Compound & Symmetry & Functional & Result \\
\hline
tetragonal CrRh4Pt4 & I4/mmm & r²SCAN & unit cell volume (Z = 2) 257.8 Å³ \\
monoclinic Y4Ga2O9 & P21/c & r²SCAN+rVV10 & volume of the conventional unit cell (60 atoms) 834.0 Å³; volume per atom 13.90 Å³ \\
zinc blende SiGe & - & PBEsol & cell volume 171.6 Å³; number of formula units Z 4 \\
cubic Zn4Te3Se & P-43m & PET-MAD-S 1.6 (machine-learned potential) & unit-cell volume 216.1 Å³; number of formula units Z 1; volume per atom 27.02 Å³ \\
NaCdZnAlS4 & I-4 & r²SCAN & cell volume 359.0 Å³; number of formula units Z 2 \\
hexagonal Ti3Co3BeB2 & P-62m & r²SCAN & conventional cell volume 94.59 Å³; number of formula units Z 1 \\
orthorhombic Ag2Nb(S2)(P2S6) & Pnma & r²SCAN+D4 & cell volume (Z = 8) 2194 Å³ \\
ZnAl & Cmmm & PET-OMAD-S (machine-learned potential) & unit-cell volume (4 atoms) 63.45 Å³; volume per atom 15.86 Å³ \\